1. Cs₂SrHgCl₆ (Fm3̄m, cubic): r²SCAN+rVV10 field gradient Vzz (Cs) 0.00 ×10²¹ V/m², field gradient Vzz (Sr) 0.00 ×10²¹ V/m², field gradient Vzz (Hg) 0.00 ×10²¹ V/m², field gradient Vzz (Cl) 8.41 ×10²¹ V/m², field gradient's asymmetry (Cl) 0.00, quadrupole coupling size (Cl) 16.6 MHz
2. BaNbAs (P4/nmm): r²SCAN+rVV10 interband ε2 (3 eV) 12, interband ε2 (5 eV) 7.8
3. Sr3Ge4 (Immm): r²SCAN resistivity times mean free path along worst axis 69.8 ×10⁻¹⁶ Ω m²
4. SrPb5Te6 (C2/m): GGA-PBEsol hole mass (harmonic mean over directions) 0.193 m_e, shear modulus (Hill average) 24.00 GPa, Young's modulus (Hill average) 60.71 GPa, Poisson's ratio (Hill average) 0.265, longitudinal speed of sound in a polycrystal 3.123 km/s